orthorhombic InAlSnCl6 (Pna21) | a learned potential, harmonic, on a structure that the potential relaxed and DFT didn't | upper-to-lower edge frequency ratio of the lowest phonon band gap (machine-learning potential, 1 if no gap): 1.08 | zero-point energy from a machine-learned potential: 29.3 meV per atom | harmonic lattice entropy at 298 K from ML force field phonons: 369.0 J/(mol K)
tetragonal Ni3MnO4 (I4/mmm) | harmonic phonons (r²SCAN+U, with PBE+U's Born charges) | ω_upper/ω_lower of the lowest-lying phonon gap (r2SCAN+U, 1 if none): 1 | r2SCAN+U ZPE: 57.2 meV per atom | r2SCAN+U vibrational entropy S_vib at 298 K: 158.4 J/(mol K) | vibrational heat capacity C_v at 298 K from r2SCAN+U harmonic phonons: 164.0 J/(mol K)
monoclinic ZrO2, at 3 GPa | DFT (PBEsol) | lowest Γ-point phonon frequency excluding acoustic modes (imaginary reported as negative): 134.1 cm⁻¹ | isotropically averaged linear thermal expansion coefficient (TEC) at 300 K: 5.570 10⁻⁶/K | thermodynamic Grüneisen parameter γ_th at 300 K: 0.905 | heat capacity at 300 K under constant pressure: 56.31 J/(mol K) | entropy (298.15 K): 49.20 J/(mol K); vs measured: ZrO2 (baddeleyite, P21/c) at ambient pressure: heat capacity = 56.1 J/(mol K) (298 K); ZrO2 (monoclinic, P21/c) at ambient pressure: linear thermal expansion coefficient = 8 10⁻⁶/K (approximate), standard entropy = 50.6 J/(mol K) (298 K)
orthorhombic Zr2TiMoGe2 (Immm) | a learned potential, harmonic, at constant volume, on a structure that the potential relaxed and DFT didn't | harmonic phonon heat capacity at 298 K calculated with a machine-learned potential: 138.0 J/(mol K)
Ca2GaAlSi2 (Imm2) | PBEsol, harmonic | upper bound over lower bound of the lowest phononic bandgap from DFT-PBEsol (taken as 1 without a gap): 1.1 | PBEsol zero-point energy: 37.6 meV per atom | S_vib (298 K, PBEsol): 183.6 J/(mol K)
gamma''-NbNi3 | DFT (PBEsol) | entropy (298.15 K): 114.96 J/(mol K)
NaCa3SbO6 (R-3c), element: Sb | a learned potential, harmonic, at constant volume, on a structure that the potential relaxed and DFT didn't | harmonic phonon heat capacity at 298 K calculated with a machine-learned potential: 218 J/(mol K)
Hf2NCl2 (P-3m1) | a learned potential, harmonic, on a structure that the potential relaxed and DFT didn't | upper-to-lower edge frequency ratio of the lowest phonon band gap (machine-learning potential, 1 if no gap): 1.09 | zero-point energy from a machine-learned potential: 45.9 meV per atom | harmonic lattice entropy at 298 K from ML force field phonons: 136.5 J/(mol K)
Heusler ScAu2Al | PBEsol, quasi-harmonic to first order, at constant pressure | C_p at 300 K (PBEsol): 100.4 J/(mol K)
monoclinic TlScAlF7 (Pm), element: Tl | PBEsol, harmonic, at constant volume | PBEsol harmonic phonon heat capacity C_V at 298 K: 207 J/(mol K)
LiBaSb (P63/mmc) | r²SCAN, harmonic | S_vib(298 K, r2SCAN): 119.4 J/(mol K) | r2SCAN frequency of the softest cell-doubling mode (imaginary shown as negative): 40 cm⁻¹ | highest Γ-point phonon frequency without LO-TO splitting (r2SCAN): 325 cm⁻¹ | average phonon frequency ⟨ω⟩ calculated with r2SCAN: 150 cm⁻¹ | r2SCAN ZPE: 27.9 meV per atom | largest imaginary phonon frequency (r2SCAN, given as negative, 0 if none): 0 cm⁻¹
orthorhombic BaSrBr4 (Pmc21), element: Sr | r²SCAN+rVV10, harmonic, at constant volume | harmonic heat capacity C_V at 298 K (r2SCAN): 147.0 J/(mol K)